Calculated properties

[DD-RSH-CAM] monoclinic zirconium(IV) oxide, Ag substituting for Zr (Ag_Zr): zero-phonon transition energy for hole capture by the q = -3 defect = 3.24 eV, reorganisation energy λ for hole capture by a centre of charge -3 = 1.17 eV, average phonon energy ⟨ħω⟩ for hole trapping at a defect of charge -3 = 59 meV, Huang–Rhys factor S (lower bound, hole capture, q = -3) = 19.6, classical barrier for nonradiative hole capture in charge state -3 = 0.92 eV, emission maximum assuming radiative hole capture by a center of charge -3 = 2.07 eV
[r2SCAN+rVV10 with HSE06 band edges] h-BN (P63/mmc), interstitial B: zero-phonon line for electron capture in charge state +3 = 3.45 eV, PL band width W(300 K) for electron capture by the +3 state = 0.66 eV
[r2SCAN with HSE06 band edges] NbLaNaKO5 (#129), Ti substituting for Nb (Ti_Nb) (remark: further charges may be stable): zero-phonon line for electron capture in charge state 0 = 3.78 eV, structural relaxation energy after a defect of charge 0 captures an electron = 1.50 eV, average phonon energy for electron capture in charge state 0 = 51 meV, lower limit of the Huang-Rhys parameter for electron capture at q = 0 = 29.3, PL peak position for radiative electron capture by the 0 charge state = 2.28 eV
[r2SCAN with HSE06 band edges] WY6O12 (#148), H interstitial defect (H_i): zero-phonon transition energy for hole capture by the q = -1 defect = 3.35 eV, reorganisation energy λ for hole capture by a centre of charge -1 = 2.54 eV